Simulation summary

CsLiIr4Si4 in P4mm / PBE / conventional cell volume 202.9 Å³ / number of formula units Z 1